Calculated properties

compound, symmetry, theory, remark, result
TlSnCrF₇, "Cmcm, no. 63", PBE+U, -, cell volume V 634.0 Å³; number of atoms in the cell 40
Mo₅CrN₆, "C2/m, no. 12", PET-OMat-S (machine-learned potential), -, cell volume V 237.8 Å³; number of formula units Z 2
Ba₃Sr₂Ge₃, "I4cm, no. 108", r²SCAN, -, cell volume V 1154 Å³; number of formula units Z 4; volume per atom 36.05 Å³
Rb₂PtC₂, "P-3m1, no. 164", PET-MAD-S 1.6 (machine-learned potential), -, cell volume V (5 atoms) 129.0 Å³
CoNi₃, "P4/mmm, no. 123", HSE, -, cell volume V (Z = 1) 43.88 Å³
Zn₁₅Pb₂Ge₁₃Si₂As₃₂, "P-4, no. 81", HSE, -, cell volume V (Z = 1) 1503 Å³
InGaTe2, Cmc21, r²SCAN, -, cell volume V 1665 Å³; number of formula units Z 12; volume per atom 34.69 Å³
Mg₄La₅Al, "P4/mmm, no. 123", r²SCAN, -, cell volume V (Z = 1) 307.5 Å³
Sc₂O₃, "C2/m, no. 12", r²SCAN, -, cell volume V (Z = 4) 240.6 Å³
Li₂FeInO₄, "Amm2, no. 38", r²SCAN, -, cell volume V 189.4 Å³; number of formula units Z 2
Zn₂Al₂O₅, "P6₃/mmc, no. 194", GGA-PBEsol, -, cell volume V (Z = 2) 184.0 Å³
Mg₄NbV₄P₁₅O₄₈, "P1, no. 1", r2SCAN+U, -, cell volume V (Z = 1) 882.7 Å³; volume per atom 12.26 Å³
BeSnTe₂, "I-42d, no. 122", HSE06+D3, -, cell volume V (Z = 4) 437.4 Å³
SbF3, Ama2, OFR2, -, cell volume V (16 atoms) 256.2 Å³
Sn3GeSe4, Pm, DFT-LDA, -, cell volume V 197.8 Å³; number of atoms in the cell 8
Cs₂PbGeI₆, "P4/mmm, no. 123", GGA-PBE, -, cell volume V (10 atoms) 482.9 Å³
CaV₂O₆, "C2/m, no. 12", MACE-MPA-0 (machine-learned potential), doubtful: it relaxed to a cell whose proportions differ from the given one's by over 8%, cell volume V (18 atoms) 291.6 Å³
HfZrPt₂Ga₄, "Amm2, no. 38", GGA-PBEsol, -, cell volume V 262.6 Å³; number of formula units Z 2
Fe₂Rh₂Pt₅, "Fmmm, no. 69", GGA-PBEsol, -, cell volume V 504.6 Å³; number of atoms in the cell 36
MoCu₃Te₄, "P-43m, no. 215", GGA-PBEsol, -, cell volume V 192.5 Å³; number of formula units Z 1
BiFeO₃, "R-3c, no. 167", HSE, -, "cell volume V (hexagonal axes, 30 atoms) 358.5 Å³; volume per atom 11.95 Å³"
cinnabar-type HgSe, "P3₂21, no. 154", PET-MAD-S 1.6+D3(BJ) (machine-learned potential), -, cell volume V 160.2 Å³; number of atoms in the cell 6
Ag₄Hf₂S₄TeSe, "Cm, no. 8", GGA-PBEsol, -, cell volume V 550.4 Å³; number of atoms in the cell 24
Sr2IrH5, I4mm, HSE12s, -, cell volume V (16 atoms) 221.2 Å³
EuAl₂CmO₆, "Imm2, no. 44", r²SCAN, -, cell volume V 209.4 Å³; number of atoms in the cell 20
TiMoNiAl, "F-43m, no. 216", HSE, -, cell volume V (Z = 4) 222.3 Å³
Sn2SSe3, P3m1, PET-MAD-S 1.6+D3(BJ) (machine-learned potential), -, cell volume V (12 atoms) 302.8 Å³
CdHF, F-43m, GGA-PBE, -, cell volume V (Z = 4) 155.2 Å³
WGeSi, I4mm, rSCAN, -, cell volume V 85.46 Å³; number of formula units Z 2
Ta₂Nb₃C₂N₃, "Amm2, no. 38", PET-MAD-S 1.6 (machine-learned potential), -, cell volume V (Z = 2) 222.6 Å³
Rb₃KAu₃Br, "R-3m, no. 166", r²SCAN, -, "cell volume V (hexagonal axes, Z = 3) 818.6 Å³"
YThSbTe, "P4/mmm, no. 123", r²SCAN, -, cell volume V (4 atoms) 124.2 Å³; volume per atom 31.04 Å³